GdIn2O4 (P21/m) by DFT (r2SCAN) => cell volume V (Z = 10) 1046 Å³
orthorhombic CaGeZn (Cmcm) by DFT (r2SCAN) => unit cell volume 259.4 Å³, number of formula units Z 4
SrPb2N2 (P-3m1) by DFT (r2SCAN) => unit cell volume 105.5 Å³, number of formula units Z 1
triclinic GdHg8P15 (P1) by r2SCAN+rVV10 => unit cell volume (24 atoms) 538.8 Å³, volume per atom 22.45 Å³
BaMg2Sb2O8 (R-3) by DFT (r2SCAN) => unit cell volume (hexagonal axes) 556.1 Å³, number of formula units Z 3
monoclinic Ca5S2Se4Sr (C2/m) by DFT-PBEsol => unit cell volume (24 atoms) 599.7 Å³, volume per atom 24.99 Å³
Mn15Si26 (I-42d) by rVV10 => unit-cell volume 1984 Å³, number of formula units Z 4
orthorhombic Cu2Se2TeZr (Imm2) by PET-MAD-S 1.6 (machine-learned potential) => volume of the conventional unit cell 295.9 Å³, number of formula units Z 2
Cr2Al (P-3m1) by DFT (r2SCAN) => unit cell volume (3 atoms) 36.47 Å³
α-FeSi2 by MACE-MPA-0 (machine-learned potential) => conventional cell volume (3 atoms) 37.94 Å³
trigonal Ge3Sn (P3m1) by DFT-PBEsol => unit cell volume (4 atoms) 102.7 Å³
Cd2STe (P3m1) by Stillinger-Weber (force field) => conventional cell volume 116.5 Å³, number of formula units Z 1